Calculated properties

Crystal & Space group & Case & Method & Remark & Result & experiment \\
\hline
BaSrNi6 & R-3m & 1 + 1 superlattice & DFT-PBEsol & - & density ρ 6.616 g cm⁻³; average nearest-neighbour interatomic distance 2.464 Å; lattice constant a 4.040 Å; unit cell dimension c 30.73 Å; average distance from Ba to its 2 nearest neighbors 2.853 Å; average distance from Sr to its 2 nearest neighbors 2.785 Å & - \\
tetragonal indium tin telluride (In₂SnTe) & I4̄2d, tetragonal & - & DFT (r2SCAN) & - & density ρ 5.40 g cm⁻³; cohesive energy (E_coh) 2.81 eV per atom & - \\
monoclinic yttrium titanium tin oxide (Y₂TiSnO₆) & P2₁/m, monoclinic & - & r2SCAN+rVV10 & - & density ρ 5.19 g cm⁻³; energy relative to the most stable decomposition products 37 meV/atom & - \\
Hg2CdTe3 & Cc & - & DFT (r2SCAN) & - & density ρ 7.01 g cm⁻³; energy relative to the most stable decomposition products 4 meV/atom; cohesive energy (E_coh) 1.79 eV per atom & - \\
orthorhombic barium zinc selenide (Ba₂Zn₃Se₅) & Cmcm, orthorhombic & - & DFT (r2SCAN) & - & density ρ 4.96 g cm⁻³; energy relative to the most stable decomposition products 126 meV/atom; cohesive energy (E_coh) 3.46 eV per atom & - \\
orthorhombic Nb₃Mo₃Al₂ intermetallic & Pmm2, orthorhombic & - & DFT (r2SCAN) & - & density ρ 7.947 g cm⁻³; average nearest-neighbour interatomic distance 2.587 Å; lattice constant a 5.061 Å; length of lattice vector b 5.067 Å; unit cell dimension c 5.056 Å; mean Nb-site bond distance (CN = 14) 2.943 Å & - \\
orthorhombic barium bismuth iron selenide (Ba₂BiFeSe₅) & Pnma, orthorhombic & - & r2SCAN+rVV10 & - & density ρ 5.85 g cm⁻³; energy relative to the most stable decomposition products -23 meV/atom; cohesive energy (E_coh) 4.18 eV per atom & - \\
orthorhombic monostrontium ruthenate (SrRuO₃) & Pnma, orthorhombic & - & DFT (r2SCAN) & - & density ρ 6.48 g cm⁻³; energy relative to the most stable decomposition products -19 meV/atom; cohesive energy (E_coh) 5.36 eV per atom; total density of states (TDOS) at EF 0.24 per eV per atom & density 6.484 g/cm³ (orthorhombic) \\
amorphous 50.9HfO₂–18.3Al₂O₃–30.8SiO₂ (mol%) & - & - & r2SCAN+rVV10 & a learned potential made the glass & density ρ 5.755 g cm⁻³; tensile modulus 113 GPa; mean cationic coordination number ⟨CN⟩ 5.11; average bond length 1.926 Å; formation energy E_f -3.35 eV per atom & - \\
monoclinic MgAgZn₃ intermetallic & P2₁/m, monoclinic & - & DFT (r2SCAN) & - & density ρ 6.68 g cm⁻³ & - \\
orthorhombic praseodymium ruthenium germanide (Pr₃Ru₂Ge₂) & Pbcm, orthorhombic & - & DFT (r2SCAN) & - & density ρ 8.07 g cm⁻³; energy relative to the most stable decomposition products 11 meV/atom; total density of states (TDOS) at EF 0.36 per eV per atom & - \\
Ge3Si13 & P1 & - & DFT (r2SCAN) & - & density ρ 2.94 g cm⁻³; energy relative to the most stable decomposition products 5 meV/atom; cohesive energy (E_coh) 4.52 eV per atom & - \\